Computed values

calcium iridium aluminum silicide (Ca2Ir2AlSi) [P4mm] / PET-MAD-S 1.6 (machine-learned potential) / second-order elastic constant C44 36.00 GPa / Voigt-Reuss-Hill Poisson ratio ν_VRH 0.181 / vL (polycrystal) 4.192 km/s / polycrystalline transverse sound velocity 2.617 km/s / θD from the mean sound velocity 310.3 K
barium aluminum arsenide (Ba3AlAs3) [Cmce] / r²SCAN+rVV10 / mass density 4.86 g/cm³ / signed distance to the hull of all other phases (positive above) -43 meV atom⁻¹ / cohesion energy 4.09 eV/atom; vs observed: density 4.87 g/cm³ (orthorhombic, 200 K, from X-ray cell)
C12H24Cl2CuMn2N4O8 [P-1] / r²SCAN+rVV10 / C44 9.4 GPa / C55 13.5 GPa / C66 11.5 GPa / C14 -1.7 GPa / C15 -1.6 GPa / C16 -0.7 GPa
BiInS3 [P21/m], S vacancy, site 2e at 0.75 0.25 0.48 / r²SCAN+rVV10 with HSE06 band edges (remark: further charges may be stable) / ZPL energy for electron capture by the +1 charge state 1.15 eV / dFC (electron capture, initial charge state +1) 0.50 eV / mean phonon energy of the q → q − 1 electron-capture transition with q = +1 21 meV / lower-bound estimate of the Huang–Rhys parameter S for electron trapping in charge state +1 24.0 / classical barrier for nonradiative electron capture in the +1 charge state 0.22 eV / Eem (radiative e⁻ capture, initial charge +1) 0.65 eV
ScNi4Pb [Cmmm], on the lattice of ScNi4Ga / r2SCAN (remark: without LO-TO splitting) / highest-frequency Γ mode without LO–TO splitting 430 1/cm
rhombohedral barium bismuth oxide(0001), a half layer of Bi termination above BaO3 / r2SCAN / azimuthally averaged tensile surface stress 1.0 N/m
cerium hafnium oxide (CeHf3O8) [P1] / r2SCAN / ΔHf -3.72 eV/atom
BaZn2Bi2 [P-3m1], (10-11) surface, 10.8 Å film / HSE06 / valence band maximum below the vacuum level 3.83 eV
C9H8O2S [P21] / r²SCAN+rVV10 / C 2p electron count per atom (filled states) 2.9 / occupied C 2p band centre relative to the VBM -4.20 eV / H 1s electron count per atom (filled states) 0.7 / occupied H 1s band centre relative to the VBM -5.62 eV / O 2p electron count per atom (filled states) 4.8 / occupied O 2p band centre relative to the VBM -3.00 eV
SnSe2 [I-42d], -4.5% uniaxial strain along [110] / HSE06 / lowest ω_opt(Γ) (< 0 if imaginary) 40.34 1/cm
a-Hf0.53Zr0.47O1.333N0.444 / r²SCAN+rVV10 (remark: a learned potential made the glass) / ρ 7.769 g/cm³ / Young's modulus 141.787 GPa / average coordination number of the cations 6.176 / average bond length d_avg 2.133 Å / formation energy relative to the pure elements -3.141 eV/atom
calcium silver phosphide (Ca2AgP) [P2_1/m] / r2SCAN / atomic volume 24.0 Å³ per atom